Computed values

When C8H5BrN4 (P-1) (at a pressure of 3 GPa) is calculated with rVV10, the volume is 9.8 Å³/atom. We ran PET-MAD-S 1.6+D3(BJ) (machine-learned potential) on ZrTe5 (Cmcm) (-1.5% uniaxial strain along [001]) and found that its volume is 33.0 Å³/atom. When Zn incorporated on the Al sublattice (ZnAl) in AlAu (I4/mcm) (site fraction 1/16) is calculated with PET-OMat-S (machine-learned potential), the substitution energy is 0.54 eV. When a neutral Zn vacancy in SrAg2Zn (R-3m) (32-atom cell) is calculated with HISS, the density of states within about 0.4 eV of the Fermi level is 0.373 states/eV per atom.